crystal & symmetry & method & result \\
\hline
CsCl-type YCu & - & PBEsol & cell volume 40.13 Å³; number of atoms in the cell 2 \\
Ca3MgGe8O20 & Pm & PBEsol & cell volume 343.1 Å³; number of formula units Z 1; volume per atom 10.72 Å³ \\